Simulation summary

According to r2SCAN, K3ThF7 in Cm has an electron m* (∥ b) of 0.73 m_0, an effective mass of electrons at an angle of 15° to the crystallographic c axis of 0.74 m_0 and a mn* at 15° to the bc-plane normal of 0.78 m_0.

At the r²SCAN+rVV10 level, ZrS2 in R-3m shows an electron effective mass in the ab plane of 0.51 m_0 and an electron effective mass along the c axis of 1.3 m_0.

At the r2SCAN level, NaMnPaN3 in C2/m shows an electron effective mass along the c axis of 1.0 m_0, an electron m* (∥ b) of 2.0 m_0 and a me* (⊥ bc) of 26 m_0.

According to r2SCAN, K3YV2O8 in P-3m1 has an electron effective mass in the ab plane of 1.5 m_0 and an electron effective mass along the c axis of 3.7 m_0.

Experimentally, Si (phase not stated) has an electron mass of 0.19 m_e (light electrons (smaller of two masses)). At the r2SCAN level, Si in P2_1/m shows an electron m* (∥ b) of 0.12 m_0, an effective mass of electrons at an angle of 12° to the crystallographic c axis of 0.72 m_0 and a mn* at 12° to the bc-plane normal of 4.6 m_0.

At the r²SCAN+rVV10 level, Rb2TbYS4 in P2/m shows an electron effective mass along a direction 3° from the reciprocal axis c* of 0.69 m_0 and an electron effective mass perpendicular to that direction of 0.51 m_0.

According to r²SCAN+rVV10, RbSiS3 in P-1 has an electron mass 8° off the [110] direction of 0.55 m_0, an electron mass 8° off the [1−10] direction of 0.69 m_0 and an electron effective mass along a direction 10° from the reciprocal axis c* of 8.7 m_0.

According to r²SCAN+U, CaTi2O4 in Cmcm has an electron effective mass along the c axis of 1.5 m_0, an electron effective mass along [100] of 2.3 m_0 and an electron m* (∥ b) of 4.1 m_0.

At the r²SCAN+rVV10 level, Na2SnSe3 in P2_1/c shows an electron m* (∥ b) of 0.33 m_0, a mn* at 14° to the bc-plane normal of 0.34 m_0 and an effective mass of electrons at an angle of 14° to the crystallographic c axis of 0.40 m_0.

At the r²SCAN+rVV10 level, C9H13N3OSSn in P2_1 shows an electron effective mass along a direction 16° from the reciprocal axis c* of 6.8 m_0, an electron m* (∥ b) of 15 m_0 and an electron effective mass along a direction 16° from [100] of 22 m_0.

At the r2SCAN level, Rb3AgF4 in Pmn21 shows an electron effective mass along [100] of 0.57 m_0, an electron effective mass along the c axis of 0.59 m_0 and an electron m* (∥ b) of 0.59 m_0.

According to r2SCAN, LiNbO3 in C2/c has an electron effective mass along a direction 2° from [100] of 1.8 m_0, an electron m* (∥ b) of 12 m_0 and an electron effective mass along a direction 2° from the reciprocal axis c* of 20 m_0.